DFT results

At the DFT (r2SCAN) level, rhombohedral HfZr₃Mo₈ (space group R3m, No. 160) shows an EFG V_zz (Hf) of -0.11 ×10²¹ V/m², an EFG asymmetry parameter η at the Hf site of 0.00, an unsigned quadrupole coupling constant (QCC) of Hf of 9.11 MHz and a highest-frequency Hf NQR line of 1.95 MHz.
At the DFT (r2SCAN) level, NbP (space group I41md) shows a percentage change in lattice constant a for a volume change of 1% of 0.28 and a per cent change in c-axis length for a unit-cell volume change of 1 per cent of 0.44.
According to hybrid DFT (HSE06), a neutral Te monovacancy (site 1 of 3) in orthorhombic Cd₂SeTe (space group Pmm2, No. 25) (simulation box of 24 atoms) has a computed maximum gap around the Fermi energy of 1.403 eV and a computed gap between the highest occupied and lowest unoccupied levels of 1.403 eV.
At the DFT (r2SCAN) level, hexagonal Nb₄SnC₂Te (space group P6̄m2, No. 187) shows a density of states at the Fermi level with spin-orbit coupling of 0.50 per eV per atom.
At the r2SCAN+U level, monoclinic Sr₂InPuO₆ (space group P2₁/c, No. 14) shows a NN Pu–O separation of 2.14 Å, a NN In–O separation of 2.17 Å and a NN Sr–O separation of 2.51 Å.
According to r2SCAN+U, 3R-silver chromite has a n(Ag 4d) per atom summed over filled states of 9.7, an occupied Ag 4d band center relative to the valence band maximum of -3.49 eV, a n(Cr 3d) per atom summed over filled states of 4.1, an occupied Cr 3d band center relative to the valence band maximum of -2.30 eV, a n(O 2p) per atom summed over filled states of 5.0 and an occupied O 2p band center relative to the valence band maximum of -3.93 eV.
At the DFT (r2SCAN) level, monoclinic K₃NaAm₂O₆ (space group C2/c, No. 15) shows an EFG V_zz (Na) of 0.95 ×10²¹ V/m², an EFG asymmetry parameter η at the Na site of 0.17, an unsigned quadrupole coupling constant (QCC) of Na of 2.38 MHz and a highest-frequency Na NQR line of 1.20 MHz.
At the hybrid DFT (HSE06) level, a substitutional Be impurity at the Ta site in amorphous Ta₂₈.₅₇O₇₁.₄₃ (at.%) (remark: this method failed its lab check; a learned potential made the glass) shows a σ[ε(-1/-2)] over sites, level referenced to the VBM of 0.45 eV, a σ[ε(-2/-3)] over sites, level referenced to the VBM of 0.17 eV and a σ[ε(-1/-3)] over sites, level referenced to the VBM of 0.22 eV.
According to DFT (r2SCAN), Chevrel-type NaMo₆S₈ has an incompressibility of 46 GPa.
At the r2SCAN with HSE06's opening level, an a-SiO₂/mostly crystalline HfO₂ interface with a 75/25 Pr/Zr mixed-oxide layer (remark: a learned potential made the glass; 4f levels left out) shows a computed slab band-gap energy of 4.973 eV.
According to vdW-DF-cx, fergusonite lutetium tantalate (space group C2/c, No. 15) (uniaxially strained by -0.5% along [001]) has a computed band gap of 4.0 eV.
At the r2SCAN + SOC level, CB electrons in cotunnite hafnium oxide (space group Pnma, No. 62) shows a Seebeck coefficient α for a doping density of 1e+18/cm³ at room temperature of -496 uV/K, a Seebeck coefficient α for a doping density of 1e+19/cm³ at room temperature of -300 uV/K, a Seebeck coefficient α for a doping density of 1e+20/cm³ at room temperature of -122 uV/K and a Seebeck coefficient α for a doping density of 1e+21/cm³ at room temperature of -27 uV/K.
According to DFT (r2SCAN), the (011̄2) huntite-type yttrium gallium borate surface (outermost layer O, subsurface GaBO (out of YGaB₂O₂), O and O, from the bulk band edges) has a surface electron affinity of 2.1 eV.
At the vdW-DF3-opt1 level, rhombohedral Zr₂GeC (space group R3̄m, No. 166) shows a volume per atom of 16 Å³ per atom.
According to DFT (r2SCAN), rhombohedral TiV₄CrGa₂ (space group R3m, No. 160) has a shear modulus of elasticity of 73 GPa and an elastic modulus (E) of 185 GPa.
At the DFT (r2SCAN) level, the (130) orthorhombic ZrTi₂N₄ surface (space group Cmcm, No. 63) (outermost layer ZrN, subsurface 2 N) shows an outward relaxation of surface Zr atoms relative to the slab center of -0.22 Å and an outward relaxation of surface N atoms relative to the slab center of 0.10 Å.